Formula & Space group & Functional & Result \\
\hline
Mg3Y2Hf & P4/mmm & LDA & volume of the conventional unit cell 140.5 Å³; number of atoms in the cell 6 \\
Mg2TlIn & F-43m & rSCAN & volume of the conventional unit cell (Z = 4) 398.2 Å³ \\
Cu2HgSnS2Te2 & Fmm2 & r²SCAN & volume of the conventional unit cell (32 atoms) 820.2 Å³; volume per atom 25.63 Å³ \\
Ba2GeTe2Se2 & P21/m & r2SCAN+rVV10 & volume of the conventional unit cell (14 atoms) 472.6 Å³; volume per atom 33.76 Å³ \\
Cr2MoAu12 & I4/m & r²SCAN & volume of the conventional unit cell 515.2 Å³; number of formula units Z 2 \\
CsLaCdS3 & Cmcm & r2SCAN+rVV10 & volume of the conventional unit cell (24 atoms) 732.0 Å³; volume per atom 30.50 Å³ \\
B1 AlN & - & PBE & volume of the conventional unit cell 67.81 Å³; number of atoms in the cell 8; volume per atom 8.476 Å³ \\
TiGe2 & I4/mmm & PBE & volume of the conventional unit cell (6 atoms) 98.56 Å³ \\